Task: estimate the r²SCAN result for NiTa$_{2}$ in Fmmm, orthorhombic.
Answer: density of states at the Fermi energy including spin-orbit interaction 0.85 per eV per atom and cohesion energy calculated with SO coupling 6.63 eV per atom

Task: estimate the r2SCAN+U shifted to the HSE06 gap result for Ti$_{4}$Cr$_{3}$SrO$_{12}$ in Im$\bar{3}$, cubic.
Answer: long-wavelength index of refraction 2.42, high-frequency dielectric constant 5.86, n(589 nm) 2.72, direct absorption onset at α = 1 μm⁻¹ 2.05 eV, calculated absorption onset energy minus bandgap 0.39 eV and direct absorption onset at α = 10 μm⁻¹ 2.59 eV

Q: What does r²SCAN give for PtMgSr$_{2}$ in Cmcm, orthorhombic?
A: The average net Bader charge per Sr atom is 1.20 e, the average net Bader charge per Mg atom is 0.33 e and the average net Bader charge per Pt atom is -2.72 e.

Q: What does r²SCAN give for Zr$_{3}$Lu$_{4}$O$_{12}$ in P$\bar{1}$, triclinic?
A: The band center of the strongest IR absorption is 357 cm⁻¹, the IR intensity of the most intense mode is 2475 km/mol, the total integrated IR intensity is 18933 km/mol and the highest polar LO phonon frequency is 713 cm⁻¹.

Task: estimate the r2SCAN+rVV10 result for C$_{8}$H$_{16}$Au$_{2}$N$_{8}$Pt in P$\bar{1}$, triclinic.
Answer: bulk modulus B 18 GPa

Q: What does r2SCAN+U give for CuLaO$_{3}$ in Pbcm, orthorhombic?
A: The net magnetic moment μ is 0.00 μB per atom.

Q: What does r2SCAN+rVV10 give for C$_{15}$H$_{10}$CsNO$_{4}$ in P2$_{1}$, monoclinic?
A: The intralayer electron effective mass is 14 m_e, the electron effective mass for density of states calculations is 12 m_e, the 300 K effective density of conduction-band states N$_{C}$ is 9.8e+20 cm^-3, the CB1–CB2 separation is 0.00 eV, the hole eff. mass is 5.7 m_e and the in-plane hole effective mass is 4.1 m_e.

Q: What does r²SCAN give for Y5As2O10Cl in C2/m?
A: The V/N is 14.4 A^3/atom.